Compound  Space group  Functional  Remark  Result
L12 NbCo₃  Pm3̄m  r2SCAN  -  volume of the conventional unit cell (4 atoms) 46.72 Å³
monoclinic HgP₂  Cm  PBEsol  doubtful: it relaxed to a cell whose proportions differ from the given one's by over 8%  volume of the conventional unit cell 130.8 Å³; number of atoms in the cell 6; volume per atom 21.81 Å³
tetragonal Cd₂LaInSi  I4mm  PET-MAD-S 1.6 (machine-learned potential)  -  volume of the conventional unit cell 234.9 Å³; number of atoms in the cell 10
cubic NiAl₇  Fm3̄m  EAM (force field)  -  volume of the conventional unit cell (Z = 4) 509.8 Å³; volume per atom 15.93 Å³